With HSE, we obtain for Rb4HCl2F in P2/m a calculated band gap of 5.04 eV. With HSE, we obtain for USc2Rb2Se6 in C2/m a calculated band gap of 2.36 eV.